First-principles data

| formula | space group | method | result |
|---|---|---|---|
| La-Mg-Pt compound La4MgPt | F-43m | r2SCAN | unit cell volume 3071 Å³; number of atoms in the cell 96 |
| Li2CdSiO4 | Pmn2_1 | LDA | unit-cell volume (16 atoms) 168.7 Å³ |